Within r2SCAN, Zr2TiO6 [P42/mnm] is found to have a hull distance of 66 meV/atom, an atomization energy per atom of 7.22 eV atom⁻¹ and a density of 5.01 g/cm3. In2Zn2CsF7 [R32] was studied in r2SCAN, where its hull distance equals 94 meV/atom, its atomization energy per atom equals 3.58 eV atom⁻¹ and its density equals 4.25 g/cm3. Within r2SCAN, CuNa2F5 [Imm2] is found to have a hull distance of 60 meV/atom, an atomization energy per atom of 3.64 eV atom⁻¹ and a density of 2.90 g/cm3. LaAtBr2 [P21/m] was studied in r2SCAN+rVV10, where its hull distance equals 1 meV/atom, its density equals 6.21 g/cm3 and its DFT+SOC formation energy equals -1.979 eV atom⁻¹. NpRb2CsF6 [C2/m] was studied in r2SCAN+U, where its hull distance equals 65 meV/atom and its density equals 4.52 g/cm3. InRbH2 [Cmcm] was studied in r2SCAN, where its hull distance equals 0.0 meV/atom, its atomization energy per atom equals 2.19 eV atom⁻¹ and its density equals 3.53 g/cm3. Within r2SCAN+rVV10, BiK7O2 [Cmmm] is found to have a hull distance of 54 meV/atom, an atomization energy per atom of 2.35 eV atom⁻¹, a density of 2.80 g/cm3 and a DFT+SOC formation energy of -0.875 eV atom⁻¹. Within r2SCAN, Cu2BaO3 [Cmmm] is found to have a hull distance of 11 meV/atom, an atomization energy per atom of 4.55 eV atom⁻¹ and a density of 5.79 g/cm3. Within r2SCAN, Ag6VF12 [R-3] is found to have a hull distance of 17 meV/atom, an atomization energy per atom of 3.47 eV atom⁻¹ and a density of 5.41 g/cm3. Al2Cs3F9 [P63/mmc] was studied in r2SCAN, where its hull distance equals 0.0 meV/atom, its atomization energy per atom equals 4.80 eV atom⁻¹ and its density equals 4.22 g/cm3. CuFr2AsS4 [P-1] was studied in r2SCAN+rVV10, where its hull distance equals 16 meV/atom, its density equals 5.13 g/cm3 and its DFT+SOC formation energy equals -0.793 eV atom⁻¹. Rb3AcNp2S6 [C2/m] was studied in r2SCAN+rVV10, where its hull distance equals 5 meV/atom, its atomization energy per atom equals 4.89 eV atom⁻¹, its density equals 5.32 g/cm3 and its DFT+SOC formation energy equals -1.940 eV atom⁻¹. Ba2AsS3Br [Pnma] was studied in r2SCAN+rVV10, where its hull distance equals 0.0 meV/atom, its atomization energy per atom equals 4.38 eV atom⁻¹ and its density equals 4.37 g/cm3. ZnAg2O4 [I41/a] was studied in r2SCAN, where its hull distance equals 115 meV/atom, its atomization energy per atom equals 3.10 eV atom⁻¹ and its density equals 7.08 g/cm3. When Cr2FeO4 (chromite, Fd-3m) is measured, the density is 5.086 g/cm³ (at STP). Within r2SCAN+U, tetragonal spinel Cr2FeO4 is found to have a hull distance of 0.0 meV/atom and a density of 5.02 g/cm3. Experimentally, ZrNa2SiO5 (phase not stated) has a density of 3.605 g/cm³ (single crystal, temperature printed as 240°). Within r2SCAN, ZrNa2SiO5 [P21/c] is found to have a hull distance of 0.0 meV/atom, an atomization energy per atom of 5.93 eV atom⁻¹ and a density of 3.61 g/cm3.